DFT results

[PET-MAD-S 1.6 (machine-learned potential)] ScWMo4 (space group C2/m), -1% uniaxial strain along [001]: E_strain = 1.363 meV atom⁻¹, uniaxial stress (+ tensile, − compressive) = -2.627 GPa
[r2SCAN] tetragonal Mn4Ni5 (space group I4/mmm, no. 139), (001) plane strained biaxially by -1.5% (remark: not the ground state; doubtful): E_strain = 3.539 meV atom⁻¹, average in-plane stress (tensile positive) = -3.253 GPa